trigonal Ca3Al3SbSi2O14 [P321, no. 150], evaluated at temperature T = 300 K by DFT-r2SCAN => lattice contribution to the thermal conductivity parallel to a 1.7 W/(m·K), lattice thermal conductivity κ_l in the b direction 1.7 W/(m·K), lattice thermal conductivity along the c axis 2.3 W/(m·K)
K6Au4BrCl [I4/mmm] by DD-RSH-CAM => calculated lowest direct band-gap energy E_dir 1.229 eV
monoclinic niobium telluride (Nb2Te3) [C2/m, no. 12] by r2SCAN+rVV10 => average frequency weighted by the Nb partial VDOS 161 cm-1, average frequency weighted by the Te partial VDOS 128 cm-1
orthorhombic strontium thioaluminate [Cccm, no. 66] by DFT-r2SCAN => theoretical density 2.71 g/cc, ΔE vs. competing phases 9 meV per atom, cohesive energy E_c 4.66 eV per atom
tetragonal Ag5HCl4 [I4/mmm, no. 139] by DFT-PBEsol => elastic stiffness c44 4.43 GPa, ν (Hill average) 0.424, longitudinal wave speed c_L in a polycrystal 2.900 km/s, transverse wave speed c_T in a polycrystalline solid 1.056 km/s, Θ_D (elastic) 134.8 K
tetragonal titanium molybdenum silicide (TiMo2Si) [P4_2/mmc, no. 131], (210)-oriented surface by DFT-r2SCAN => surface energy γ 2.7 J/m²
rhombohedral lithium beryllium phosphide (LiBe4P3) [R-3m, no. 166] by DFT-HSE06 => calculated VBM–CBM gap 1.4 eV
monoclinic NaLa2TaSO5 [Pc, no. 7] by DFT-PBEsol => formation energy from the elements -2.9 eV per atom